With r²SCAN, we obtain for hexagonal Ba1 Ge1 O6 Te1 (space group P-6c2, no. 188) a highest polar longitudinal frequency of 734 cm-1.